{"compound": "BaP8", "space_group": "P-1", "system": "C on P's site, site 2i at 0.1 0.73 0.96", "method": "r2SCAN with HSE06 band edges", "transition level above valence band (+1/0) [eV]": 0.11, "transition level below conduction band (+1/0) [eV]": 1.33, "transition level above valence band (0/-1) [eV]": 0.56, "transition level below conduction band (0/-1) [eV]": 0.88}
{"compound": "melt-quenched amorphous O-Hf-Si (16.7 at.% Hf and 16.7 at.% Si, balance O)", "system": "S_O defect, average over sites", "method": "r2SCAN", "remark": "the same calculation in HSE06 failed its lab check; a learned potential made the glass", "transition level above valence band (+2/+1) [eV]": 1.47, "transition level above valence band (+1/0) [eV]": 0.58, "transition level above valence band (0/-1) [eV]": 4.66, "transition level above valence band (+2/0) [eV]": 1.03}
{"compound": "I-Cu2S4W", "system": "Cu_i defect", "method": "HSE06", "transition level above valence band (+1/0) [eV]": 1.88, "transition level below conduction band (+1/0) [eV]": 0.45}
{"compound": "KLaTe2", "space_group": "R-3m, no. 166", "system": "V_La defect", "method": "HSE06", "remark": "further charges may be stable", "transition level above valence band (-1/-3) [eV]": 1.14, "transition level below conduction band (-1/-3) [eV]": 1.06}
{"compound": "Mo3O12Y2", "space_group": "Pba2, no. 32", "system": "Mg_Y defect, 4c (0.19, 0.5, 0.47)", "method": "r2SCAN with HSE06 band edges", "transition level above valence band (0/-1) [eV]": 1.45, "transition level below conduction band (0/-1) [eV]": 3.59}
{"compound": "HgP2", "space_group": "P43212, no. 96", "system": "O_P defect, 8b site (0.02, 0.02, 0.63)", "method": "r2SCAN with HSE06 band edges", "transition level above valence band (+1/0) [eV]": 0.93, "transition level below conduction band (+1/0) [eV]": 0.88, "transition level above valence band (0/-1) [eV]": 0.94, "transition level below conduction band (0/-1) [eV]": 0.88}
{"compound": "ZrO2", "space_group": "P42/nmc", "system": "Mo on Zr's site", "method": "r2SCAN with HSE06 band edges", "transition level above valence band (+2/+1) [eV]": 2.89, "transition level below conduction band (+2/+1) [eV]": 2.81, "transition level above valence band (+1/0) [eV]": 3.15, "transition level below conduction band (+1/0) [eV]": 2.55, "transition level above valence band (0/-1) [eV]": 5.09, "transition level below conduction band (0/-1) [eV]": 0.61}
{"compound": "CaBi2O4", "space_group": "C2/c", "system": "N on O's site, site 8f at 0.22 0.18 0.16", "method": "HSE06", "transition level above valence band (+1/0) [eV]": 1.17, "transition level below conduction band (+1/0) [eV]": 2.50, "transition level above valence band (0/-1) [eV]": 1.61, "transition level below conduction band (0/-1) [eV]": 2.06}
{"compound": "Bi2SSe2", "space_group": "R3m, no. 160", "system": "Pb_Bi defect, 3a position with (x, y, z) = (0, 0, 0.2)", "method": "r2SCAN+rVV10 with HSE06 band edges", "transition level above valence band (0/-1) [eV]": 0.00, "transition level below conduction band (0/-1) [eV]": 1.11}
{"compound": "Cs3Y(PO4)2", "space_group": "P21", "system": "Y on Cs's site", "method": "HSE06", "remark": "further charges may be stable", "transition level above valence band (+2/+1) [eV]": 4.92, "transition level below conduction band (+2/+1) [eV]": 1.34, "transition level above valence band (+1/0) [eV]": 5.42, "transition level below conduction band (+1/0) [eV]": 0.84}
{"compound": "SeZn", "system": "nearest-neighbor In_Zn–H_i pair", "method": "HSE06", "transition level above valence band (+2/0) [eV]": 1.06, "transition level below conduction band (+2/0) [eV]": 1.36}
{"compound": "delafossite CuInO2", "system": "Sn_In defect", "method": "r2SCAN with HSE06 band edges", "transition level above valence band (+1/0) [eV]": 1.59, "transition level below conduction band (+1/0) [eV]": 0.10}
{"compound": "sinoite (N2OSi2)", "system": "V_N defect", "method": "HSE06", "remark": "v_N(+3) can rearrange into a lower defect; v_N can rearrange into a lower defect", "transition level above valence band (+3/+1) [eV]": 0.42, "transition level below conduction band (+3/+1) [eV]": 6.19}
{"compound": "ordered Mg0.75Zn0.25O", "space_group": "Cmmm, no. 65", "system": "Li_Zn defect", "method": "r2SCAN with HSE06 band edges", "remark": "further charges may be stable", "transition level above valence band (0/-1) [eV]": 1.06, "transition level below conduction band (0/-1) [eV]": 4.22}
{"compound": "PRuSe", "space_group": "P21/c, no. 14", "system": "I_Se defect", "method": "r2SCAN with HSE06 band edges", "transition level above valence band (+1/0) [eV]": 0.60, "transition level below conduction band (+1/0) [eV]": 0.21, "transition level above valence band (0/-1) [eV]": 0.72, "transition level below conduction band (0/-1) [eV]": 0.09}
{"compound": "zircon-type CaCrO4", "system": "V_Cr defect", "method": "r2SCAN with HSE06 band edges", "transition level above valence band (+2/+1) [eV]": 0.63, "transition level below conduction band (+2/+1) [eV]": 3.06, "transition level above valence band (+1/0) [eV]": 2.87, "transition level below conduction band (+1/0) [eV]": 0.83}